DFT results

Q: What does PET-MAD-S 1.6 (machine-learned potential) give for Ga3Al5N7Sb (No. 156) (remark: without LO-TO splitting)?
A: The top zone-centre optical mode is 823 cm^-1.

Q: What does r²SCAN give for NiGe (P63/mmc) (remark: without LO-TO splitting)?
A: The top zone-centre optical mode is 321 cm^-1.

Q: What does LDA give for barium digermanide (BaGe2) (No. 164) (on the lattice of BaSi2) (remark: without LO-TO splitting)?
A: The top zone-centre optical mode is 258 cm^-1.

Task: estimate the HSE06+D3 result for LaH2I (No. 164) (+3.6% shear strain between [11-20] and [0001]) (remark: without LO-TO splitting).
Answer: top zone-centre optical mode 1061 cm^-1

Q: What does GGA-PBEsol give for CrMoIr8 (No. 83) (remark: without LO-TO splitting)?
A: The top zone-centre optical mode is 235 cm^-1.

Task: estimate the HSE06 result for BiGaF6 (R-3) (+1% biaxial strain in the (11-20) plane, other dimensions held) (remark: without LO-TO splitting).
Answer: top zone-centre optical mode 603 cm^-1

Q: What does r2SCAN+rVV10 give for α-Hg3S2Cl2 (remark: without LO-TO splitting)?
A: The top zone-centre optical mode is 312 cm^-1.

Task: estimate the rVV10 result for TaN2F4 (No. 2) (+3% uniaxial strain along [001], other dimensions held) (remark: without LO-TO splitting).
Answer: top zone-centre optical mode 2316 cm^-1

Task: estimate the GGA-PBEsol result for B2 cobalt aluminide (+3.6% shear strain between [110] and [001]) (remark: without LO-TO splitting).
Answer: top zone-centre optical mode 367 cm^-1

Task: estimate the LDA result for Na2TlNbO4 (No. 121) (remark: without LO-TO splitting).
Answer: top zone-centre optical mode 804 cm^-1

Q: What does r2SCAN+rVV10 give for NaCl-type calcium telluride (remark: without LO-TO splitting)?
A: The top zone-centre optical mode is 164 cm^-1.

Q: What does GGA-PBEsol give for Zr2FeSi2 (P4/mbm) (remark: without LO-TO splitting)?
A: The top zone-centre optical mode is 444 cm^-1.

Q: What does r²SCAN give for GaAlN2 (No. 166) (remark: without LO-TO splitting)?
A: The top zone-centre optical mode is 785 cm^-1.

Q: What does r²SCAN give for Sr2AsI (No. 166) (remark: without LO-TO splitting)?
A: The top zone-centre optical mode is 153 cm^-1.

Task: estimate the r²SCAN result for InHfF5 (No. 14) (remark: has imaginary modes; without LO-TO splitting).
Answer: top zone-centre optical mode 636 cm^-1

Task: estimate the GGA-PBEsol result for K5CuO2Te (No. 123) (remark: without LO-TO splitting).
Answer: top zone-centre optical mode 627 cm^-1

Q: What does GGA-PBEsol give for SrLaIr2Ga2 (P-3m1) (remark: without LO-TO splitting)?
A: The top zone-centre optical mode is 225 cm^-1.

Task: estimate the PET-OMAD-S (machine-learned potential) result for MgCuP (No. 129) (remark: without LO-TO splitting).
Answer: top zone-centre optical mode 374 cm^-1

Task: estimate the r²SCAN result for PbGeAs2 (I-42d) (on the lattice of CdGeAs2) (remark: without LO-TO splitting).
Answer: top zone-centre optical mode 300 cm^-1

Q: What does PET-MAD-S 1.6 (machine-learned potential) give for CdPb4S2Se3 (No. 44) (remark: without LO-TO splitting)?
A: The top zone-centre optical mode is 241 cm^-1.

Task: estimate the r²SCAN result for Mg3InGe8 (No. 166) (remark: without LO-TO splitting).
Answer: top zone-centre optical mode 262 cm^-1

Task: estimate the PET-OMAD-S (machine-learned potential) result for CaGeP2 (No. 122) (remark: without LO-TO splitting).
Answer: top zone-centre optical mode 398 cm^-1

Task: estimate the r2SCAN+D3(BJ)-ATM result for SrGa4O7 (No. 15) (+1.5% uniaxial strain along [010]) (remark: without LO-TO splitting).
Answer: top zone-centre optical mode 825 cm^-1

Q: What does r²SCAN give for LaNiIn4 (No. 63) (remark: without LO-TO splitting)?
A: The top zone-centre optical mode is 216 cm^-1.